With r2SCAN, we obtain for tetragonal Mn-Fe-Sn compound MnFeSn4 (space group No. 140) a Bader partial charge averaged over Mn sites of 0.45 e, a Bader partial charge averaged over Fe sites of -0.09 e and a Bader partial charge averaged over Sn sites of -0.09 e.

Calculations on orthorhombic Sc-Co-Cu compound Sc4CoCu2 (space group No. 65) with r2SCAN yield a bulk elastic modulus of 80 GPa.

Calculations on CuV(PO4)2 (space group P21/m) (at 300 K) with r2SCAN yield a third- to second-order force ratio F_3/F_2 in percent at classical thermal displacements of 13, a 100 × τ_4ph⁻¹/τ_total⁻¹ for heat-carrying modes of 8 and a wave-like tunneling share of κ_L in percent of 6.

Calculations on Cu on the Ga site (Cu_{Ga}) in monoclinic CuGaTeSe (space group No. 9) with r2SCAN+rVV10 with HSE06 band edges yield a (1-/0) defect level above the top of the valence band of 0.08 eV, a (1-/0) defect level below the bottom of the conduction band of 1.28 eV, a (2-/1-) defect level above the top of the valence band of 0.42 eV and a (2-/1-) defect level below the bottom of the conduction band of 0.94 eV.

With r2SCAN, we obtain for tetragonal La-Sc-Pd-Sn compound La2ScPd3Sn4 (space group No. 115) an electron occupation of the 5d subshell per lanthanum atom of 2.0, an occupied La 5d band center relative to the Fermi level of -2.12 eV, an electron occupation of the 4f subshell per lanthanum atom of 0.2, an occupied La 4f band center relative to the Fermi level of -1.42 eV, an electron occupation of the 3d subshell per scandium atom of 1.7 and an occupied Sc 3d band center relative to the Fermi level of -1.54 eV.

Calculations on the cubic SiF4(110) surface (space group No. 217) with r2SCAN+rVV10 yield a surface ionization energy of 11.0 eV.

Calculations on tetragonal CdMg4S4Se (space group No. 119) (-4.5% biaxial strain in the (110) plane) with PBEsol yield a lowest zone-centre optic mode frequency (negative when imaginary) of 47.20 cm⁻¹, an orientationally averaged electronic relative permittivity ε_r,∞ of 4.694 and a static refractive index n(0) averaged over directions of 2.166.

Calculations on tetragonal Y-Ti-Ta-Ir compound YTiTaIr2 (space group No. 119) with r2SCAN yield an yttrium 4d density of states at the Fermi energy per eV per yttrium atom of 0.91, a titanium 3d density of states at the Fermi energy per eV per titanium atom of 0.72, a tantalum 5d density of states at the Fermi energy per eV per tantalum atom of 0.58 and an iridium 5d density of states at the Fermi energy per eV per iridium atom of 0.20.

Calculations on monoclinic Ba3SrN2F2 (space group No. 8) with r2SCAN yield a bulk elastic modulus of 52 GPa.

Calculations on BaMg10Zn2 (space group Fmmm) with r2SCAN yield a Bader partial charge averaged over Ba sites of 0.98 e and a Bader partial charge averaged over Zn sites of -2.38 e.

Calculations on Ti2TaW5 (space group C2/m) with EAM (force field) yield a polycrystalline shear modulus in the Voigt-Reuss-Hill approximation of 108.9 GPa, a Young's modulus E in the Hill approximation of 280.8 GPa, an ω_max(Γ) of the simulation cell of 290.7 cm⁻¹, an excess enthalpy over a mechanical mixture of Immm TiW3 and Immm TiTa3 of -12.31 meV per atom, a Voigt-Reuss-Hill Poisson ratio ν_VRH of 0.289 and a longitudinal wave speed c_L in a polycrystal of 4.936 km s⁻¹.

With r2SCAN with HSE06 band edges, we obtain for Ge at the As position (Ge_{As}) in rhombohedral calcium gallium arsenide (CaGa2As2) (space group No. 166) (remark: Its formation energy is below zero at every Fermi level, so either the crystal takes up this defect in bulk, or a competing phase that would limit it isn't listed) a (1-/0) defect level above the top of the valence band of 0.01 eV and a (1-/0) defect level below the bottom of the conduction band of 0.39 eV.

With r2SCAN, we obtain for monoclinic cesium potassium thallium chloride (CsK2TlCl4) (space group No. 10) an a of 7.924 Å, a cell length b of 4.573 Å, a unit cell dimension c of 8.047 Å, a mass density of 3.358 g/cm³, a nearest-neighbor distance averaged over all atoms of 3.188 Å and a ∠(a, c) of the conventional cell of 109.1 °.

With r2SCAN+rVV10 and r2SCAN, we obtain for Cs6InAs3 (space group P21/m) an electron polaron coupling constant α of 1.29, an electron-polaron binding energy E_b of 18 meV, an electron polaron effective mass of 0.36 mₑ and a mean longitudinal optical phonon energy of 14 meV.

Calculations on melt-quenched amorphous Ti0.73Hf0.27O2 with r2SCAN+rVV10 (remark: a learned potential made the glass; this method failed its lab check; its conductivities tend to be low) yield a harmonic (Allen-Feldman) thermal conductivity at 100 K of 0.434 W/(m K), a harmonic (Allen-Feldman) thermal conductivity at 150 K of 0.643 W/(m K), a harmonic (Allen-Feldman) thermal conductivity at 200 K of 0.803 W/(m K), a harmonic (Allen-Feldman) thermal conductivity at 250 K of 0.920 W/(m K), a harmonic (Allen-Feldman) thermal conductivity at 400 K of 1.12 W/(m K) and a harmonic (Allen-Feldman) thermal conductivity at 500 K of 1.18 W/(m K).

With r2SCAN, we obtain for rhombohedral Ca-Au-Zn compound Ca2Au12Zn5 (space group No. 166) a real part of the dielectric function at 633 nm of -17 and an imaginary dielectric function ε_2(633 nm) of 9.6.

With r2SCAN, we obtain for VMn2Ru3 (space group P4/mmm) a resistivity × MFP, worst axis of 50.1 ×10⁻¹⁶ Ω m².

With r2SCAN, we obtain for monoclinic Ba-Cu-Ag compound Ba8CuAg2 (space group No. 12) a copper electric field gradient (V_zz) of -0.46 ×10²¹ V/m², a Cu-site field-gradient asymmetry parameter of 0.32, an absolute value of eQV_zz/h at the copper nucleus of 2.45 MHz, a maximum copper nuclear quadrupole resonance (NQR) frequency of 1.24 MHz, a silver electric field gradient (V_zz) of 0.51 ×10²¹ V/m² and an Ag-site field-gradient asymmetry parameter of 0.61.

Calculations on tetragonal Ti-Cr-Co compound Ti4CrCo3 (space group No. 123) with r2SCAN yield an interband ε_2 averaged over 800–2500 nm of 28.

With r2SCAN, we obtain for tetragonal Zr5Si2As (space group No. 140) an electron occupation of the 4p subshell per arsenic atom of 3.7 and an occupied As 4p band center relative to the Fermi level of -3.69 eV.

With r2SCAN, we obtain for tetragonal ZrH2 a resistivity × MFP, worst axis of 19.8 ×10⁻¹⁶ Ω m².

With HSE06 + spin-orbit coupling, we obtain for electrons in Cd2SeS (space group P3m1) a Seebeck coefficient S at T = 900 K and doping concentration 1e+18 cm⁻³ of -394 uV/K, a Seebeck coefficient S at T = 900 K and doping concentration 1e+19 cm⁻³ of -206 uV/K and a Seebeck coefficient S at T = 900 K and doping concentration 1e+20 cm⁻³ of -72 uV/K.

Calculations on Tl3La2ScSe6 (space group C2/m) with r2SCAN+rVV10 yield a distance to the convex hull of 20 meV per atom, an atomization energy per atom of 4.56 eV per atom, a mass density of 6.58 g/cm³ and a formation energy with SOC of -1.526 eV per atom.

With r2SCAN+rVV10, we obtain for melt-quenched amorphous Al0.49Zr0.2K0.17B0.14O1.43 (remark: a learned potential made the glass; this method failed its lab check; its conductivities tend to be low) a harmonic (Allen-Feldman) thermal conductivity at 100 K of 0.405 W/(m K), a harmonic (Allen-Feldman) thermal conductivity at 150 K of 0.554 W/(m K), a harmonic (Allen-Feldman) thermal conductivity at 200 K of 0.660 W/(m K), a harmonic (Allen-Feldman) thermal conductivity at 250 K of 0.736 W/(m K), a harmonic (Allen-Feldman) thermal conductivity at 400 K of 0.865 W/(m K) and a harmonic (Allen-Feldman) thermal conductivity at 500 K of 0.907 W/(m K).

With r2SCAN, we obtain for PbMgS2 (space group R-3m) an energy spacing of the two uppermost valence bands of 1.56 eV.

With r2SCAN, we obtain for tetragonal magnesium iron ruthenium carbide (MgFe2RuC) (space group No. 123) an unscreened free-carrier plasma energy ħω_p of 2.24 eV, a lowest plasmon frequency of 16.32 eV, a solar energy absorption of an opaque layer of 47 %, a visible light transmission (VLT) through a 10 nm film of 27 % and an interband ε_2 averaged over 800–2500 nm of 35.

With r2SCAN, we obtain for In2S3 (space group Cc) (-4.5% uniaxial strain along [010], other dimensions held) an effective mass of electrons of 0.22 mₑ.

With r2SCAN+U, we obtain for NaCuCoO4 (space group P2/m) a copper 3d density of states at the Fermi energy per eV per copper atom of 0.67, a cobalt 3d density of states at the Fermi energy per eV per cobalt atom of 0.22 and an oxygen 2p density of states at the Fermi energy per eV per oxygen atom of 0.48.

Calculations on tetragonal lithium sodium molybdenum oxide (LiNaMoO4) (space group No. 82) with BEEF-vdW yield an effective mass of electrons of 8.00 mₑ.

With r2SCAN+rVV10, we obtain for the KO(110) [Cmce]/Si(100) [Fd-3m] interface, coincidence cell 2 an ideal work of separation (W_sep) of 1.25 J m⁻², a minimum distance across the interface d_min of 1.74 Å and a dipole-induced potential shift at the interface of -3.61 eV.

With r2SCAN, we obtain for tetragonal La10Au3As8O10 (space group No. 87) a Bader partial charge averaged over La sites of 2.01 e, a Bader partial charge averaged over Au sites of -0.49 e, a Bader partial charge averaged over As sites of -0.62 e and a Bader partial charge averaged over O sites of -1.37 e.

Calculations on a randomly substituted solid solution of NiGa0.767Al0.233 (space group No. 221) with r2SCAN yield a volume of 12 Å^3/atom.